Crystal, Symmetry, System, Functional, Remark, Result
BiLaO2, P-1, -, r2SCAN+rVV10, -, theoretical VBM–CBM gap 0.0 eV
Ca2PN3, Cmc2_1, -, r2SCAN+rVV10, doubtful, conduction-band effective mass 0.88 mₑ
Cu2WBa, Pmma, -, r²SCAN, -, atomic volume 22 Å3/atom
NiCo3Y3, Cmcm, -, r²SCAN, -, mean Y Bader volume 16.7 Å³; mean Co Bader volume 20.1 Å³; mean Ni Bader volume 19.1 Å³
PuNp2K2Se6, C2/m, -, r2SCAN+rVV10, -, atomic volume 32 Å3/atom
Hf2Ga3, Fdd2, -, r²SCAN, -, C44 78.1 GPa; C55 77.5 GPa; C66 59.0 GPa
ordered Cd0.5Zn0.5Se, P-4m2, "Dy dopant on a Cd site, at the defect's most favorable μ limit", r2SCAN+rVV10 with HSE06 band edges, -, defect formation energy at mid-gap 0.75 eV
Rh2O3(II)-type In2O3, -, +0.75% uniaxial strain parallel to [010], r²SCAN, -, ε(0) 14